{"compound": "CsAgAlF6", "space_group": "C2", "method": "DFT (LDA)", "conventional cell volume [Å³]": 312.9, "number of atoms in the cell": 18}
{"compound": "HfRu2Se6", "space_group": "Pnnm", "method": "r²SCAN+rVV10", "conventional cell volume (Z = 2) [Å³]": 373.9}
{"compound": "CsAg3F6", "space_group": "Cmmm", "method": "DFT (LDA)", "conventional cell volume [Å³]": 327.2, "number of atoms in the cell": 20}
{"compound": "RhRu", "space_group": "P3m1", "method": "DFT (LDA)", "conventional cell volume [Å³]": 52.72, "number of atoms in the cell": 4}
{"compound": "Na2Nb2Se3S", "space_group": "P3m1", "method": "DFT-r2SCAN", "conventional cell volume [Å³]": 158.1, "number of atoms in the cell": 8, "volume per atom [Å³]": 19.77}
{"compound": "In2Ga2AlSb5", "space_group": "I-4m2", "method": "optB88-vdW", "conventional cell volume (20 atoms) [Å³]": 659.4, "volume per atom [Å³]": 32.97}
{"compound": "Cs2SnF6", "space_group": "P-3m1", "method": "rSCAN", "conventional cell volume (Z = 1) [Å³]": 170.6, "volume per atom [Å³]": 18.96}
{"compound": "rock-salt VN", "space_group": "Fm-3m", "method": "AM05", "conventional cell volume [Å³]": 68.08, "number of formula units Z": 4}
{"compound": "Cs3RbLi2In2F12", "space_group": "R3m", "method": "DFT-r2SCAN", "conventional cell volume (hexagonal axes, 60 atoms) [Å³]": 991.2}
{"compound": "PtCu6", "space_group": "Fmmm", "method": "MACE-MPA-0 (machine-learned potential)", "conventional cell volume (Z = 4) [Å³]": 360.7}
{"compound": "Ca3CuN2O", "space_group": "P4/mmm", "method": "DFT-PBEsol", "conventional cell volume [Å³]": 101.8, "number of formula units Z": 1}
{"compound": "La2Zn17", "space_group": "R-3m", "method": "DFT-r2SCAN", "conventional cell volume (hexagonal axes) [Å³]": 928.0, "number of atoms in the cell": 57}
{"compound": "Ta2Pd2GaAl", "space_group": "P-4m2", "method": "DFT-HSE06", "conventional cell volume [Å³]": 107.3, "number of formula units Z": 1}
{"compound": "Ta6O", "space_group": "C2/m", "method": "DFT-PBEsol", "conventional cell volume [Å³]": 224.1, "number of formula units Z": 2}
{"compound": "BiSbOS2", "space_group": "P4/nmm", "method": "rev-vdW-DF2", "conventional cell volume [Å³]": 209.7, "number of atoms in the cell": 10}
{"compound": "Au2CdSiS3Te", "space_group": "Cm", "method": "DFT-r2SCAN", "conventional cell volume [Å³]": 387.1, "number of formula units Z": 2}